Simulation summary

formula & symmetry & functional & remark & result \\
\hline
Y2Pd4GaSn3 & No. 115 & DFT-r2SCAN & - & cell volume V (10 atoms) 207.7 Å³ \\
Ge5Sn3 & No. 156 & DFT-PBE & - & volume of the conventional unit cell 227.0 Å³; number of formula units Z 1 \\
CdTl4P4S & No. 160 & PET-OMAD-S (machine-learned potential) & - & cell volume V (hexagonal axes, 30 atoms) 802.2 Å³ \\
MgZn4O5 & I-4 & DFT-PBE & - & cell volume V 249.4 Å³; number of formula units Z 2 \\
ZnSnN2 & P3m1 & DFT-r2SCAN & - & unit cell volume 48.68 Å³; number of formula units Z 1; volume per atom 12.17 Å³ \\
CsKS & F-43m & DFT-PBEsol & - & unit cell volume (12 atoms) 461.8 Å³ \\
Y2Cu2Se & No. 187 & PET-OMat-S (machine-learned potential) & - & cell volume 108.2 Å³; number of atoms in the cell 5; volume per atom 21.64 Å³ \\
Cs2Be2PAs & No. 187 & rSCAN & - & cell volume V 152.6 Å³; number of formula units Z 1 \\
Na5HfNb3O12 & P3 & DFT-r2SCAN & - & volume of the conventional unit cell 260.4 Å³; number of formula units Z 1 \\
BaYAgS3 & No. 12 & DFT-r2SCAN & - & unit cell volume 594.7 Å³; number of atoms in the cell 24 \\
RbOs3O9 & No. 191 & DFT-r2SCAN & - & unit cell volume 171.5 Å³; number of atoms in the cell 13 \\
GaAlP2 & No. 160 & GFN1-xTB (tight binding) & - & cell volume (hexagonal axes) 262.8 Å³; number of formula units Z 3 \\
NbMnAs & No. 189 & PET-OMat-S (machine-learned potential) & not the ground state & unit cell volume 133.9 Å³; number of formula units Z 3 \\
SnHgSeTe & No. 25 & DFT-PBEsol & - & volume of the conventional unit cell 109.7 Å³; number of atoms in the cell 4; volume per atom 27.43 Å³ \\
GeHfSiN4 & No. 11 & DFT-PBEsol & - & volume of the conventional unit cell 179.8 Å³; number of formula units Z 2 \\
PrPtSb & No. 186 & DFT-r2SCAN & - & unit-cell volume (6 atoms) 148.8 Å³ \\
YGaAlN3 & P21 & PET-OMAD-S (machine-learned potential) & - & volume of the unit cell (Z = 2) 152.7 Å³ \\
YScInN3 & No. 44 & PET-OMat-S (machine-learned potential) & - & unit cell volume 157.6 Å³; number of formula units Z 2 \\
TaRhNi4 & No. 216 & DFT-HSE06 & - & cell volume V (24 atoms) 284.3 Å³; volume per atom 11.85 Å³ \\
CaMg3Zn & P21/m & DFT-PBEsol & - & cell volume (10 atoms) 240.2 Å³; volume per atom 24.02 Å³ \\
Y2Ir2Ag & No. 71 & DFT-HSE06 & - & conventional cell volume (Z = 2) 207.2 Å³ \\
NaAuSe2 & No. 12 & MACE-MPA-0 (machine-learned potential) & - & conventional cell volume (8 atoms) 221.5 Å³; volume per atom 27.69 Å³ \\
MgPt4ZnSb & No. 123 & HSE12+SOC & - & unit-cell volume 116.2 Å³; number of formula units Z 1 \\
CdBrCl & No. 8 & DFT (LDA) & - & unit cell volume 435.6 Å³; number of formula units Z 6 \\
HfZrS4 & P-4m2 & vdW-DF & - & cell volume 129.3 Å³; number of formula units Z 1 \\
tetragonal CsAuCl3 perovskite & - & DFT-r2SCAN & - & cell volume V (Z = 4) 611.2 Å³ \\
BaSrMn2P4 & No. 38 & DFT-r2SCAN & - & volume of the unit cell (32 atoms) 727.4 Å³; volume per atom 22.73 Å³ \\
GaAlN2 & No. 160 & DFT-PBEsol & - & cell volume V (hexagonal axes, 24 atoms) 262.3 Å³ \\
GdPtP & P-6m2 & DFT-r2SCAN & - & cell volume 58.26 Å³; number of formula units Z 1 \\
Li2CuAs & No. 216 & r2SCAN+rVV10 & - & cell volume V 206.9 Å³; number of atoms in the cell 16 \\
Zr4CN3 & No. 164 & DFT-r2SCAN & - & volume of the conventional unit cell 98.57 Å³; number of atoms in the cell 8 \\
CaLaAuCu & No. 38 & DFT-HSE06 & - & unit cell volume (8 atoms) 209.0 Å³ \\